Computed values

fcc Pb (100)/monoclinic CaGa4O7 (110) interface; r²SCAN+rVV10 with HSE06 band edges (remark: this method failed a lab check: a barrier's change between two metals on one substrate); φ_Bn: 1.03 eV; φ_Bp: 3.45 eV